DFT results

Formula, Space group, Functional, Remark, Result
TiNaSbO5, C2/c, r²SCAN, -, energy above hull 25 meV/atom; cohesive energy 5.15 eV/atom; density 4.32 g/cm³; formation energy with spin-orbit coupling -2.335 eV/atom
Mg3AsP, P21/m, r²SCAN+rVV10, -, energy above hull 100 meV/atom; cohesive energy 3.11 eV/atom; density 2.44 g/cm³
scandium nickel bismuth antimonide (Sc2Ni2BiSb), Pm, r²SCAN, -, energy above hull 2 meV/atom; cohesive energy 4.54 eV/atom; density 7.71 g/cm³; formation energy with spin-orbit coupling -0.820 eV/atom
cesium iridium bromide (Cs3IrBr7), P4/mbm, r²SCAN+rVV10, -, energy above hull 45 meV/atom; cohesive energy 3.13 eV/atom; density 4.83 g/cm³; formation energy with spin-orbit coupling -1.298 eV/atom
potassium manganese plutonium selenide (KMnPuSe3), Cmcm, r²SCAN+rVV10, -, energy above hull 20 meV/atom; cohesive energy 4.21 eV/atom; density 5.63 g/cm³; formation energy with spin-orbit coupling -1.500 eV/atom
C9H18N2O2, P-1, r²SCAN+rVV10, -, energy above hull 70 meV/atom; cohesive energy 4.41 eV/atom; density 1.25 g/cm³
scandium vanadium oxide (Sc4V2O9), P-3c1, r²SCAN+U, -, energy above hull 48 meV/atom; density 4.21 g/cm³
CuCr2P4O14, P21/c, r²SCAN+U, -, energy above hull 0.0 meV/atom; density 3.29 g/cm³
lanthanum silver chloride (LaAg5Cl8), I-4, r²SCAN, -, energy above hull 37 meV/atom; cohesive energy 3.27 eV/atom; density 5.00 g/cm³
GaAlS3, C2/m, r²SCAN+rVV10, -, energy above hull 116 meV/atom; cohesive energy 4.13 eV/atom; density 3.02 g/cm³
Tl2CaPbI6, R3, r²SCAN+rVV10, -, energy above hull 54 meV/atom; cohesive energy 2.89 eV/atom; density 5.37 g/cm³; formation energy with spin-orbit coupling -0.949 eV/atom
terbium chromium nitride (Tb2CrN4), P21/m, r²SCAN, 4f levels left out, energy above hull 47 meV/atom; density 7.55 g/cm³
WCeO4Br, Pc, r²SCAN+U, -, energy above hull 0.0 meV/atom; density 6.72 g/cm³
lithium aluminum fluoride (Li3AlF6), C2/c, r²SCAN, -, energy above hull 0.0 meV/atom; cohesive energy 4.84 eV/atom; density 2.80 g/cm³
MnFeNb4O12, P21, r²SCAN+U, -, energy above hull 1 meV/atom; density 5.32 g/cm³
SrAs2Se4, P1, r²SCAN+rVV10, -, energy above hull 72 meV/atom; cohesive energy 3.40 eV/atom; density 4.60 g/cm³
C24H20BCs, I-42m, r²SCAN+rVV10, -, energy above hull 133 meV/atom; cohesive energy 5.23 eV/atom; density 1.49 g/cm³
Cs4AgBi intermetallic, C2/c, r²SCAN, -, energy above hull 51 meV/atom; cohesive energy 1.59 eV/atom; density 4.42 g/cm³; formation energy with spin-orbit coupling -0.277 eV/atom
KZn(BH4)3, R3, r²SCAN, -, energy above hull 16 meV/atom; cohesive energy 3.08 eV/atom; density 1.27 g/cm³
sodium gadolinium tantalum oxide (NaGd2TaO6), P21/c, r²SCAN, -, energy above hull 23 meV/atom; cohesive energy 6.72 eV/atom; density 7.87 g/cm³; formation energy with spin-orbit coupling -3.311 eV/atom
thallium platinum oxide (TlPt3O4), Fm-3m, r²SCAN, -, energy above hull 0.0 meV/atom; cohesive energy 4.49 eV/atom; density 12.48 g/cm³; formation energy with spin-orbit coupling -0.654 eV/atom
lithium nickel oxide (Li2Ni3O6), P-1, r²SCAN+U, -, energy above hull 34 meV/atom; density 4.74 g/cm³
ordered Cs0.5Rb1.5ThTe3, C2/m, r²SCAN+rVV10, -, energy above hull 43 meV/atom; cohesive energy 4.00 eV/atom; density 5.24 g/cm³; formation energy with spin-orbit coupling -1.416 eV/atom
barium thulium plutonium oxide (BaTmPuO6), P-31c, r²SCAN, 4f levels left out, energy above hull 65 meV/atom; density 6.88 g/cm³; net moment without 4f moments 1 μB per formula unit